MoCoTeO6 (space group P21212)
functional: r2SCAN+rVV10
calculated energy gap: 1.42 eV

ordered CuGa0.5Al0.5Se2 (space group I-42m)
functional: HSE06 hybrid DFT
calculated energy gap: 1.42 eV
measured: CuGa0.5Al0.5Se2 (alloy): band gap 2.21 eV (single crystal, 10 K, from A exciton series, wavelength-modulated reflectivity)

CsPO2F2 (space group I41md)
functional: r2SCAN+rVV10
calculated energy gap: 5.75 eV

CuCoK2H6 (space group I4/mmm)
functional: HSE06 hybrid DFT
calculated energy gap: 2.03 eV

B1 KBr
functional: r2SCAN meta-GGA
calculated energy gap: 5.07 eV
measured: band gap 7.4 eV

Ta2WGe6 (space group C222), -1.5% uniaxial strain along [100]
functional: WC+SOC
calculated energy gap: 0.00 eV

ordered MgS0.75Te0.25 (space group P3m1)
functional: HSE06 hybrid DFT
calculated energy gap: 2.27 eV

CaAl2O7B2 (space group R32)
functional: HSE06 hybrid DFT
calculated energy gap: 6.53 eV

CuTe2I (space group P21/c)
functional: HSE06 hybrid DFT
calculated energy gap: 1.46 eV
measured: optical gap 1.2 eV (single crystal, 298 K, spectral reflectance)

P2O5 (space group Fdd2)
functional: HSE06 hybrid DFT
calculated energy gap: 7.63 eV
measured: P2O5 (amorphous): optical gap 8.6 eV (UV absorption edge)

Re4Os3Ir3Al10 (space group P4mm)
functional: r2SCAN meta-GGA
calculated energy gap: 0.00 eV

K2NiBr6 (space group C2/m)
functional: HSE06 hybrid DFT
calculated energy gap: 2.70 eV

antifluorite Li2S (space group Fm-3m), +2.4% biaxial strain in the (111) plane, other dimensions held
functional: DFT (PBE)
calculated energy gap: 3.35 eV

Fe2O3 (space group I-4m2)
functional: DFT (PBE)
calculated energy gap: 0.47 eV
measured: Fe2O3 (hematite, R-3c): band gap 2.1 eV (n-type)

3C-SiC (space group F-43m), at 20 GPa
functional: DFT (PBE)
calculated energy gap: 1.30 eV
measured: SiC (3C, F-43m) at ambient pressure: band gap 2.36 eV (300 K)

Ti5Nb7Sn4 (space group P2)
functional: DFT (PBE)
calculated energy gap: 0.00 eV